According to a photovoltaic cell's simulation (drift-diffusion, with HSE06's gap and AMSET on r²SCAN's bands), AgMgGaSe3 [C2221] (light: 520, lifetime: 1, gap: HSE06, bands: semilocal) has a ηPV (520 nm laser illumination) of 51.6 %, a Voc (520 nm laser) of 1.57 V, an Isc per watt of incident laser power at 520 nm of 388 mA/W and a fill factor (FF) under a 520 nm laser of 85 %.